Calculated properties

With r2SCANh, we obtain for Ba4Sn3O10 (Cmce) a total magnetic moment of 0.00 μB/formula unit.
With DFT (r2SCAN), we obtain for CuNi3O (Pm-3m, no. 221) a total magnetic moment of 0.00 μB/formula unit.
Calculations on Ti2NiGe2 (P21/m) with DFT (r2SCAN) yield a total magnetic moment of 0.00 μB/formula unit.
Calculations on CoCN2 (P63/mmc) with DFT (r2SCAN) yield a total magnetic moment of 0.00 μB/formula unit.
With DFT (r2SCAN), we obtain for Fe2CoO4 (Fd-3m, no. 227) a total magnetic moment of 9.15 μB/formula unit.
With DFT (r2SCAN), we obtain for YCa2P (Pmmn, no. 59) (remark: the magnetic order is undecided) a total magnetic moment of 0.38 μB/formula unit.
With SCAN, we obtain for FeNi (R-3m, no. 166) a total magnetic moment of 3.49 μB/formula unit.
With MS2, we obtain for CuSO4·5H2O (P-1, no. 2) a total magnetic moment of 1.00 μB/formula unit.
With DFT (r2SCAN), we obtain for GaPt2GeSe8 (P2/m, no. 10) a total magnetic moment of 0.00 μB/formula unit.
Calculations on PtLuAs (F-43m, no. 216) with r2SCAN+D4 yield a total magnetic moment of 0.00 μB/formula unit.
With r2SCANh, we obtain for Ca7HgNb16O32 (Cm) a total magnetic moment of 0.00 μB/formula unit.
Calculations on olivine MnLiPO4 with WC (remark: not the ground state) yield a total magnetic moment of 5.00 μB/formula unit.
With DFT (PBEsol), we obtain for Fe6PtNi (P4/mmm) (remark: another spin order may be lower) a total magnetic moment of 16.96 μB/formula unit.
With DFT (r2SCAN), we obtain for W3P (I-42m) a total magnetic moment of 0.00 μB/formula unit.
Calculations on Y3Co2Zn (P4/mmm) with GAM (remark: another spin order may be lower) yield a total magnetic moment of 0.81 μB/formula unit.
With DFT (r2SCAN), we obtain for HfBa3Se5 (Pnma, no. 62) a total magnetic moment of 0.00 μB/formula unit.
With DFT (r2SCAN), we obtain for MnNaK2H6 (Fm-3m, no. 225) a total magnetic moment of 4.0 μB/formula unit.
With DFT (PBEsol), we obtain for MnCdS2 (R3m, no. 160) (remark: not the ground state) a total magnetic moment of 5.0 μB/formula unit.
With DFT (PBEsol), we obtain for Mn2PBr (P3m1, no. 156) a total magnetic moment of 0.15 μB/formula unit.
Calculations on Sn4Ti6Hf (R-3m, no. 166) with DFT (r2SCAN) (remark: the magnetic order is undecided) yield a total magnetic moment of 0.00 μB/formula unit.
With DFT (r2SCAN), we obtain for SnCe7O16 (Fm-3m, no. 225) a total magnetic moment of 0.00 μB/formula unit.
With DFT (PBEsol), we obtain for Al5Mn6Ge (Cmmm, no. 65) (remark: another spin order may be lower) a total magnetic moment of 9.85 μB/formula unit.
Calculations on MnGeO4 (Pmn21) with r2SCAN+U yield a total magnetic moment of 0.00 μB/formula unit.
Calculations on OsMoB4 (P-6m2, no. 187) with DFT (r2SCAN) yield a total magnetic moment of 0.00 μB/formula unit.
With hybrid DFT (HSE06), we obtain for Hg2TeI2 (P21) a total magnetic moment of 0.00 μB/formula unit.
With DFT (r2SCAN), we obtain for Cd2S2O4 (I-42d, no. 122) a total magnetic moment of 0.00 μB/formula unit.
Calculations on Ti2CdNiO6 (R3, no. 146) with DFT (PBEsol) (remark: another spin order may be lower) yield a total magnetic moment of 2.0 μB/formula unit.
With vdW-DF-cx, we obtain for LiCuThI6 (P3) a total magnetic moment of 0.00 μB/formula unit.
With DFT (r2SCAN), we obtain for Cu3RuCl2F6 (C2/m) a total magnetic moment of 3.0 μB/formula unit.
With PBE+U, we obtain for CoMgO2 (R3m, no. 160) (remark: not the ground state) a total magnetic moment of 3.0 μB/formula unit.
With mTASK, we obtain for SmAuBi2 (P4/nmm) (remark: other calculations of this phase find no net moment) a total magnetic moment of 5.83 μB/formula unit.
Calculations on alumotantite (TaAlO4) with r2SCAN+rVV10 yield a total magnetic moment of 0.00 μB/formula unit.